{"formula": "Li5NdB16O28", "sg": "P1", "xc": "DFT-r2SCAN", "mean linear thermal expansion at 300 K in the full quasi-harmonic approximation by r2SCAN [10⁻⁶/K]": 7.9, "share of the positive part of the expansion at 300 K that modes with a negative Grüneisen parameter cancel, by r2SCAN [%]": 1}